DFT results

YMnCo2B2 (space group P6/mmm)
functional: r²SCAN
unit cell volume: 201.6 Å³
number of atoms in the cell: 18

cubic Na3SbSe4 (space group I-43m)
functional: PBEsol
volume of the unit cell (Z = 2): 404.9 Å³

Al4GaSb5 (space group R3m)
functional: r2SCAN+rVV10
unit cell volume (hexagonal axes): 871.2 Å³
number of formula units Z: 3

CoCa8 (space group Fm-3m)
functional: r²SCAN
unit cell volume (36 atoms): 1383 Å³

W2NiLa2Ba2O12 (space group R-3m)
functional: r2SCAN+U
cell volume V (hexagonal axes): 758.7 Å³
number of atoms in the cell: 57

BN (space group P-6m2)
functional: LDA
unit cell volume (4 atoms): 34.62 Å³
volume per atom: 8.654 Å³

Hg3P2 (space group Pn-3m)
functional: PBE+D3
unit cell volume (Z = 2): 249.2 Å³
volume per atom: 24.92 Å³

AuCuRb2Br6 (space group C2/m)
functional: HSEsol
unit cell volume: 624.0 Å³
number of formula units Z: 2

Hf2NbC3 (space group P-3m1)
functional: r²SCAN
cell volume (Z = 1): 72.21 Å³

Zn2Cd3Te5 (space group R3m)
functional: PET-MAD-S 1.6+D3(BJ) (machine-learned potential)
unit cell volume (hexagonal axes): 954.7 Å³
number of formula units Z: 3
volume per atom: 31.82 Å³

fingerite (V6Cu11O26)
functional: r2SCAN+U
unit cell volume: 493.2 Å³
number of atoms in the cell: 43

AlCuAg2 (space group I-4m2)
functional: PBEsol
unit cell volume: 118.9 Å³
number of formula units Z: 2
volume per atom: 14.86 Å³

KOH (space group P21/c)
functional: HSE06+D3
volume of the conventional unit cell: 156.0 Å³
number of formula units Z: 4

ScLi3P2 (space group P-3m1)
functional: r²SCAN
cell volume V: 87.72 Å³
number of atoms in the cell: 6
volume per atom: 14.62 Å³

K2EuGeSe5 (space group P21/c)
functional: revPBE
remark: it relaxed far from the starting structure
cell volume V (36 atoms): 1150 Å³

Cr2S3O12 (space group R-3)
functional: PBE+U
conventional cell volume (hexagonal axes): 1320 Å³
number of formula units Z: 6